First-principles data

At the r²SCAN level, Co5Si2B [I4/mcm] shows a magnetic moment of 5.18 μB/formula unit. At the r²SCAN level, MgB2C2 [R-3c] shows a net moment per formula unit of 0.00 μB. At the r²SCAN level, BaCaSiO4 [I-4] shows a net magnetic moment of 0.00 μB per formula unit. According to r²SCAN, Chevrel-phase Mo3Se4 has a total spin moment of 0.00 μB per formula unit. At the r2SCAN+rVV10 level, HfBCl [R3m] shows a magnetic moment per formula unit of 0.00 μB. According to r²SCAN, Ga3Ir6Mn4 [I4/mmm] has a total magnetization of 0.00 μB per formula unit. At the r2SCAN+rVV10 level, CuPS3 [C2/m] shows a total magnetic moment of 0.92 μB/formula unit. According to r2SCAN+rVV10, Sc2S3 [Fddd] has a magnetic moment per formula unit of 0.00 μB. According to r²SCAN, NaFeO6Cl [P312] (remark: another spin order may be lower) has a magnetic moment of 2.00 μB/formula unit. According to GGA-PBEsol, SnCu4Mn [R3m] has a magnetic moment of 0.00 μB/formula unit. According to MS-B86bl, Mn4Fe [I4/m] has a total magnetic moment of 0.00 μB per formula unit. According to PBE+U, Cr2Mg4O7 [Cmce] has a magnetic moment of 0.00 μB/formula unit. According to LDA (VWN), Mn2FeGa3 [P4/mmm] (remark: other calculations of this phase find no net moment) has a total magnetic moment of 2.05 μB/formula unit. At the GGA-PBE level, Ni2Fe3 [I4/mmm] shows a magnetic moment of 9.02 μB per formula unit. At the r2SCANh level, TiBr2 [P-3m1] (remark: in its own antiferromagnetic order) shows a magnetic moment of 0.00 μB/formula unit. At the r2SCAN+rVV10 level, BiOBr (bismuth oxybromide) [Pnma] shows a total spin moment per formula unit of 0.00 μB. At the r2SCANh level, AlNaSe2 [I4/mcm] shows a net magnetic moment of 0.00 μB/formula unit. According to r²SCAN, Sc8B8N3Br [P3m1] has a total spin moment of 0.00 μB/formula unit. At the r2SCANh level, InCu2Se3 [Cc] shows a total spin moment of 0.00 μB/formula unit. According to HSE06, FeBr3 (iron(III) bromide) [R-3] (remark: not the ground state) has a total magnetic moment of 5.0 μB per formula unit. According to r2SCAN+rVV10, CrHfNSe2 [P21/m] (remark: the magnetic order is undecided) has a magnetic moment of 3.0 μB per formula unit. At the r²SCAN level, YCo4Ge2 [P42/mnm] shows a total magnetic moment per formula unit of 6.10 μB. At the GGA-PBE level, NaFeO2 (sodium ferrite) [Pna21] shows a total spin moment of 0.00 μB/formula unit. At the SCAN level, CuNi5 [P4/mmm] shows a net moment per formula unit of 3.47 μB. At the r²SCAN level, NiZn2 [P-3m1] shows a total magnetic moment per formula unit of 0.00 μB. At the HSE06 level, LiMgAs [F-43m] shows a net magnetic moment of 0.00 μB/formula unit. According to r2SCAN+U, Cr2EuCaO6 [Pmn21] has a net moment per formula unit of 11.0 μB. According to r²SCAN, Ni2TiO4 (nickel orthotitanate) [Cmmm] has a net moment of 0.00 μB/formula unit. According to BEEF-vdW, NiSO4 [Cmcm] (remark: in its own antiferromagnetic order) has a net moment of 0.00 μB/formula unit. According to r2SCAN+rVV10, CoBa2B2O6 [C2/m] (remark: not the ground state) has a magnetic moment of 3.00 μB/formula unit. At the r2SCAN+U level, CuRbCl2F [I4/mcm] shows a magnetic moment of 0.00 μB per formula unit. According to r²SCAN, Pt2DySi2 [P4/nmm] (remark: 4f moments left out) has a total magnetization of 0.00 μB per formula unit.